{"compound": "NaCdBi", "space_group": "Pnma", "method": "r2SCAN+rVV10", "density [g/cm3]": 6.78, "energy above the convex hull of competing phases [meV/atom]": 14, "cohesive energy Ec [eV/atom]": 1.99, "total DOS at the Fermi energy [per eV per atom]": 0.03}
{"compound": "Ca2P2S6", "space_group": "P21/c, monoclinic", "method": "DFT (r2SCAN)", "density [g/cm3]": 2.50, "energy above the convex hull of competing phases [meV/atom]": -126, "cohesive energy Ec [eV/atom]": 4.11}
{"compound": "BaSrSiO4", "space_group": "Cmc21, orthorhombic", "method": "DFT (r2SCAN)", "density [g/cm3]": 4.85, "cohesive energy Ec [eV/atom]": 6.02}
{"compound": "VPt3", "space_group": "P63/mmc", "system": "no spin", "method": "DFT (PBE)", "density [g/cm3]": 17.66, "cohesive energy Ec [eV/atom]": 5.94, "total DOS at the Fermi energy [per eV per atom]": 1.37}
{"compound": "Ti2Al", "space_group": "Cmmm, orthorhombic", "method": "DFT (r2SCAN)", "density [g/cm3]": 4.08, "energy above the convex hull of competing phases [meV/atom]": 42, "cohesive energy Ec [eV/atom]": 4.62, "total DOS at the Fermi energy [per eV per atom]": 0.75}
{"compound": "FeSbO4", "space_group": "Cmmm, orthorhombic", "method": "DFT (r2SCAN)", "density [g/cm3]": 6.03, "cohesive energy Ec [eV/atom]": 4.70, "expt.": "FeSbO4 (rutile, P42/mnm): density 6 g/cm³ (powder)"}
{"compound": "Co(NH3)(NH2)Cl", "space_group": "P1", "method": "r2SCAN+rVV10", "density [g/cm3]": 2.39, "energy above the convex hull of competing phases [meV/atom]": 51, "cohesive energy Ec [eV/atom]": 3.54}
{"compound": "Cs3ZnAsO", "space_group": "P63mc, hexagonal", "method": "DFT (r2SCAN)", "density [g/cm3]": 3.63, "energy above the convex hull of competing phases [meV/atom]": 81, "cohesive energy Ec [eV/atom]": 2.40}
{"compound": "Sr2Sb", "space_group": "I4/mmm, tetragonal", "method": "DFT (r2SCAN)", "density [g/cm3]": 4.35, "cohesive energy Ec [eV/atom]": 3.10, "total DOS at the Fermi energy [per eV per atom]": 0.28}
{"compound": "TiVSb", "space_group": "P63/mmc, hexagonal", "system": "nonmagnetic calculation", "method": "DFT (r2SCAN)", "density [g/cm3]": 7.23, "cohesive energy Ec [eV/atom]": 4.11, "total DOS at the Fermi energy [per eV per atom]": 1.878}
{"compound": "Tc2Al3", "space_group": "P-3m1, trigonal", "method": "DFT (r2SCAN)", "density [g/cm3]": 5.58, "cohesive energy Ec [eV/atom]": 4.84, "total DOS at the Fermi energy [per eV per atom]": 0.787, "expt.": "density 6.022 g/cm³ (X-ray)"}
{"compound": "CoO2", "space_group": "P-3m1, trigonal", "method": "DFT (PBE)", "density [g/cm3]": 4.19, "energy above the convex hull of competing phases [meV/atom]": 64, "cohesive energy Ec [eV/atom]": 4.62, "total DOS at the Fermi energy [per eV per atom]": 0.64}
{"compound": "RbGeCl3", "space_group": "P213, cubic", "method": "DFT (r2SCAN)", "density [g/cm3]": 2.48, "energy above the convex hull of competing phases [meV/atom]": 39, "cohesive energy Ec [eV/atom]": 3.18}
{"compound": "As2O3", "space_group": "P21/c", "method": "DFT (PBE)", "density [g/cm3]": 3.30, "energy above the convex hull of competing phases [meV/atom]": -116, "cohesive energy Ec [eV/atom]": 4.26, "expt.": "As2O3 (amorphous): density 3738 kg/m³ (298 K); As2O3 (phase not stated): cohesive energy 4.16 eV per atom (heats of formation)"}
{"compound": "KEu2BiO", "space_group": "P4/mmm", "method": "DFT (r2SCAN)", "density [g/cm3]": 7.13, "energy above the convex hull of competing phases [meV/atom]": 112, "cohesive energy Ec [eV/atom]": 3.69, "total DOS at the Fermi energy [per eV per atom]": 0.25}
{"compound": "W4SiB4", "space_group": "Immm, orthorhombic", "system": "nonmagnetic calculation", "method": "DFT (PBE)", "density [g/cm3]": 13.89, "cohesive energy Ec [eV/atom]": 7.26, "total DOS at the Fermi energy [per eV per atom]": 0.30}
{"compound": "Sr2CrOsO6", "space_group": "Fm-3m, cubic", "method": "DFT (PBE)", "density [g/cm3]": 7.07, "energy above the convex hull of competing phases [meV/atom]": 86, "cohesive energy Ec [eV/atom]": 5.56}
{"compound": "SiB5C", "space_group": "C2/m", "method": "DFT (PBE)", "density [g/cm3]": 2.69, "cohesive energy Ec [eV/atom]": 6.17}
{"compound": "In2N", "space_group": "P3m1", "method": "r2SCAN+rVV10", "density [g/cm3]": 7.01, "energy above the convex hull of competing phases [meV/atom]": 58, "cohesive energy Ec [eV/atom]": 3.41, "total DOS at the Fermi energy [per eV per atom]": 0.23}
{"compound": "beta-Eu2SiO4", "method": "DFT (r2SCAN)", "density [g/cm3]": 6.79, "energy above the convex hull of competing phases [meV/atom]": -53, "cohesive energy Ec [eV/atom]": 6.14, "expt.": "density 6.67 g/cm³ (monoclinic, single crystal, 293 K)"}
{"compound": "Ni5Sb", "space_group": "C2/m, monoclinic", "method": "DFT (PBEsol)", "density [g/cm3]": 9.81, "total DOS at the Fermi energy [per eV per atom]": 1.10}
{"compound": "Cu3InSe4", "space_group": "P-4m2", "method": "DFT (PBEsol)", "density [g/cm3]": 5.91, "total DOS at the Fermi energy [per eV per atom]": 0.49}
{"compound": "LaPdCu", "space_group": "Pnma, orthorhombic", "method": "DFT (r2SCAN)", "density [g/cm3]": 8.17, "energy above the convex hull of competing phases [meV/atom]": 22, "cohesive energy Ec [eV/atom]": 4.54, "total DOS at the Fermi energy [per eV per atom]": 0.57}
{"compound": "Na2Cr2O7", "space_group": "C2, monoclinic", "method": "DFT (PBE)", "density [g/cm3]": 1.64, "energy above the convex hull of competing phases [meV/atom]": 24, "cohesive energy Ec [eV/atom]": 4.81, "expt.": "Na2Cr2O7 (P-1): density 2.52 g/cm³ (286 K), cohesive energy 4730.6 kJ/mol (enthalpy of atomisation at 298.15 K)"}
{"compound": "CaIr3Si2", "space_group": "Imma, orthorhombic", "method": "DFT (r2SCAN)", "density [g/cm3]": 11.59, "cohesive energy Ec [eV/atom]": 6.35, "total DOS at the Fermi energy [per eV per atom]": 0.30}
{"compound": "MnFeCo", "space_group": "Pnma, orthorhombic", "method": "DFT (PBE)", "density [g/cm3]": 8.08, "energy above the convex hull of competing phases [meV/atom]": 111, "cohesive energy Ec [eV/atom]": 4.55, "total DOS at the Fermi energy [per eV per atom]": 0.97}
{"compound": "LaPt2Al3", "space_group": "Cmcm, orthorhombic", "method": "DFT (r2SCAN)", "density [g/cm3]": 8.82, "energy above the convex hull of competing phases [meV/atom]": 99, "cohesive energy Ec [eV/atom]": 5.37, "total DOS at the Fermi energy [per eV per atom]": 0.40}
{"compound": "LiSr4Pd3H12", "space_group": "P4/mmm", "method": "DFT (r2SCAN)", "density [g/cm3]": 5.11, "energy above the convex hull of competing phases [meV/atom]": 13, "cohesive energy Ec [eV/atom]": 3.03, "total DOS at the Fermi energy [per eV per atom]": 0.14}
{"compound": "AlSbO3", "space_group": "R-3, rhombohedral", "method": "r2SCAN+D4", "density [g/cm3]": 4.68}
{"compound": "ZnSiSb2", "space_group": "I-42d", "method": "DFT (r2SCAN)", "density [g/cm3]": 5.10}
{"compound": "CaRhGe", "space_group": "Pnma", "method": "DFT (r2SCAN)", "density [g/cm3]": 6.32, "energy above the convex hull of competing phases [meV/atom]": 27, "cohesive energy Ec [eV/atom]": 4.60, "total DOS at the Fermi energy [per eV per atom]": 0.46}
{"compound": "NiCrO4", "space_group": "Cmcm, orthorhombic", "method": "r2SCAN+U", "density [g/cm3]": 4.18, "energy above the convex hull of competing phases [meV/atom]": -114}